| compound | space group | method | result |
|---|---|---|---|
| Ag2TiTeO6 | R3, no. 146 | r²SCAN+SOC | valence-band spin-splitting energy 12 meV; magnitude of the conduction-band spin splitting 0.00 meV |
| C8H10Cu2I3NO2 | P-1, no. 2 | r²SCAN+SOC | valence-band spin-splitting energy 0.00 meV; k-linear spin-splitting coefficient of the valence band 0.00 eV Å; magnitude of the conduction-band spin splitting 0.00 meV; coefficient α of the linear-in-k spin splitting in the conduction band 0.00 eV Å |
| C6H14F4N2O2Zr | P-1 | r²SCAN+SOC | valence-band spin-splitting energy 0.00 meV; k-linear spin-splitting coefficient of the valence band 0.00 eV Å; magnitude of the conduction-band spin splitting 0.00 meV; coefficient α of the linear-in-k spin splitting in the conduction band 0.00 eV Å |
| CaGaTaO5 | C2/c, no. 15 | r²SCAN+SOC | valence-band spin-splitting energy 0.00 meV; k-linear spin-splitting coefficient of the valence band 0.00 eV Å; magnitude of the conduction-band spin splitting 0.00 meV; coefficient α of the linear-in-k spin splitting in the conduction band 0.00 eV Å |
| BaUTiO6 | P2_1/c, no. 14 | r²SCAN+SOC | valence-band spin-splitting energy 0.00 meV; k-linear spin-splitting coefficient of the valence band 0.00 eV Å; magnitude of the conduction-band spin splitting 0.00 meV; coefficient α of the linear-in-k spin splitting in the conduction band 0.00 eV Å |
| PbBi2CdO6 | R3, no. 146 | r²SCAN+SOC | valence-band spin-splitting energy 15 meV; magnitude of the conduction-band spin splitting 86 meV |
| MgIn2Se4 | R-3m | r²SCAN+SOC | valence-band spin-splitting energy 0.00 meV; k-linear spin-splitting coefficient of the valence band 0.00 eV Å; magnitude of the conduction-band spin splitting 0.00 meV; coefficient α of the linear-in-k spin splitting in the conduction band 0.00 eV Å |
| Li5V2N5 | C2/m, no. 12 | r²SCAN+SOC | valence-band spin-splitting energy 0.00 meV; k-linear spin-splitting coefficient of the valence band 0.00 eV Å; magnitude of the conduction-band spin splitting 0.00 meV; coefficient α of the linear-in-k spin splitting in the conduction band 0.00 eV Å |
| Al2O3 | C2/c, no. 15 | r²SCAN+SOC | valence-band spin-splitting energy 0.00 meV; k-linear spin-splitting coefficient of the valence band 0.00 eV Å; magnitude of the conduction-band spin splitting 0.00 meV; coefficient α of the linear-in-k spin splitting in the conduction band 0.00 eV Å |
| CaBiTaO6 | P-31c | r²SCAN+SOC | valence-band spin-splitting energy 0.00 meV; k-linear spin-splitting coefficient of the valence band 0.00 eV Å; magnitude of the conduction-band spin splitting 0.00 meV; coefficient α of the linear-in-k spin splitting in the conduction band 0.00 eV Å |
| Ba4Nb2TeO12 | R3m, no. 160 | r²SCAN+SOC | valence-band spin-splitting energy 0.00 meV; magnitude of the conduction-band spin splitting 0.00 meV |
| K4CuAuSb2 | C2/m, no. 12 | r²SCAN+SOC | valence-band spin-splitting energy 0.00 meV; k-linear spin-splitting coefficient of the valence band 0.00 eV Å; magnitude of the conduction-band spin splitting 0.00 meV; coefficient α of the linear-in-k spin splitting in the conduction band 0.00 eV Å |
| C19H11Br2NO | P-1, no. 2 | r²SCAN+SOC | valence-band spin-splitting energy 0.00 meV; k-linear spin-splitting coefficient of the valence band 0.00 eV Å; magnitude of the conduction-band spin splitting 0.00 meV; coefficient α of the linear-in-k spin splitting in the conduction band 0.00 eV Å |
| CsLiCl2 | P4/nmm, no. 129 | r²SCAN+SOC | valence-band spin-splitting energy 0.00 meV; k-linear spin-splitting coefficient of the valence band 0.00 eV Å; magnitude of the conduction-band spin splitting 0.00 meV; coefficient α of the linear-in-k spin splitting in the conduction band 0.00 eV Å |
| LiCa2Br5 | Cmcm, no. 63 | r²SCAN+SOC | valence-band spin-splitting energy 0.00 meV; k-linear spin-splitting coefficient of the valence band 0.00 eV Å; magnitude of the conduction-band spin splitting 0.00 meV; coefficient α of the linear-in-k spin splitting in the conduction band 0.00 eV Å |
| Sr2YVO6 | C2/m, no. 12 | r²SCAN+SOC | valence-band spin-splitting energy 0.00 meV; k-linear spin-splitting coefficient of the valence band 0.00 eV Å; magnitude of the conduction-band spin splitting 0.00 meV; coefficient α of the linear-in-k spin splitting in the conduction band 0.00 eV Å |
| TlZnScF6 | Imma, no. 74 | r²SCAN+SOC | valence-band spin-splitting energy 0.00 meV; k-linear spin-splitting coefficient of the valence band 0.00 eV Å; magnitude of the conduction-band spin splitting 0.00 meV; coefficient α of the linear-in-k spin splitting in the conduction band 0.00 eV Å |
| C14H12N2O3S | P-1, no. 2 | r²SCAN+SOC | valence-band spin-splitting energy 0.00 meV; k-linear spin-splitting coefficient of the valence band 0.00 eV Å; magnitude of the conduction-band spin splitting 0.00 meV; coefficient α of the linear-in-k spin splitting in the conduction band 0.00 eV Å |
| Rb3ScTa2O8 | P-3m1, no. 164 | r²SCAN+SOC | valence-band spin-splitting energy 0.00 meV; k-linear spin-splitting coefficient of the valence band 0.00 eV Å; magnitude of the conduction-band spin splitting 0.00 meV; coefficient α of the linear-in-k spin splitting in the conduction band 0.00 eV Å |
| C12H18N8O6 | P-1, no. 2 | r²SCAN+SOC | valence-band spin-splitting energy 0.00 meV; k-linear spin-splitting coefficient of the valence band 0.00 eV Å; magnitude of the conduction-band spin splitting 0.00 meV; coefficient α of the linear-in-k spin splitting in the conduction band 0.00 eV Å |
| C16H12BrClO2S | P-1, no. 2 | r²SCAN+SOC | valence-band spin-splitting energy 0.00 meV; k-linear spin-splitting coefficient of the valence band 0.00 eV Å; magnitude of the conduction-band spin splitting 0.00 meV; coefficient α of the linear-in-k spin splitting in the conduction band 0.00 eV Å |
| Al2Se2S | C2/m, no. 12 | r²SCAN+SOC | valence-band spin-splitting energy 0.00 meV; k-linear spin-splitting coefficient of the valence band 0.00 eV Å; magnitude of the conduction-band spin splitting 0.00 meV; coefficient α of the linear-in-k spin splitting in the conduction band 0.00 eV Å |
| C16H18 | P2_1/c, no. 14 | r²SCAN+SOC | valence-band spin-splitting energy 0.00 meV; k-linear spin-splitting coefficient of the valence band 0.00 eV Å; magnitude of the conduction-band spin splitting 0.00 meV; coefficient α of the linear-in-k spin splitting in the conduction band 0.00 eV Å |
| Lu3O2F5 | Pnma, no. 62 | r²SCAN+SOC | valence-band spin-splitting energy 0.00 meV; k-linear spin-splitting coefficient of the valence band 0.00 eV Å; magnitude of the conduction-band spin splitting 0.00 meV; coefficient α of the linear-in-k spin splitting in the conduction band 0.00 eV Å |
| CsBiMo2O8 | P-3, no. 147 | r²SCAN+SOC | valence-band spin-splitting energy 0.00 meV; k-linear spin-splitting coefficient of the valence band 0.00 eV Å; magnitude of the conduction-band spin splitting 0.00 meV; coefficient α of the linear-in-k spin splitting in the conduction band 0.00 eV Å |
| Ag2CuAsS4 | I-4, no. 82 | r²SCAN+SOC | valence-band spin-splitting energy 6 meV; k-linear spin-splitting coefficient of the valence band 0.25 eV Å; magnitude of the conduction-band spin splitting 0.00 meV |
| Pb2I3Br | P63mc | r²SCAN+SOC | valence-band spin-splitting energy 3 meV; k-linear spin-splitting coefficient of the valence band 0.11 eV Å; magnitude of the conduction-band spin splitting 16 meV; coefficient α of the linear-in-k spin splitting in the conduction band 0.46 eV Å |
| BiCuOS | P4/nmm | r²SCAN+SOC | valence-band spin-splitting energy 0.00 meV; k-linear spin-splitting coefficient of the valence band 0.00 eV Å; magnitude of the conduction-band spin splitting 0.00 meV; coefficient α of the linear-in-k spin splitting in the conduction band 0.00 eV Å |
| baddeleyite-type NbON | P2_1/c, no. 14 | r²SCAN+SOC | valence-band spin-splitting energy 0.00 meV; k-linear spin-splitting coefficient of the valence band 0.00 eV Å; magnitude of the conduction-band spin splitting 0.00 meV; coefficient α of the linear-in-k spin splitting in the conduction band 0.00 eV Å |
| CsAg3Cl4 | Cmmm, no. 65 | r²SCAN+SOC | valence-band spin-splitting energy 0.00 meV; k-linear spin-splitting coefficient of the valence band 0.00 eV Å; magnitude of the conduction-band spin splitting 0.00 meV; coefficient α of the linear-in-k spin splitting in the conduction band 0.00 eV Å |
| C11H16O8 | P21 | r²SCAN+SOC | valence-band spin-splitting energy 0.00 meV; magnitude of the conduction-band spin splitting 0.00 meV |
| KHg2InS4 | I222, no. 23 | r²SCAN+SOC | valence-band spin-splitting energy 15 meV; magnitude of the conduction-band spin splitting 0.00 meV; coefficient α of the linear-in-k spin splitting in the conduction band 0.15 eV Å |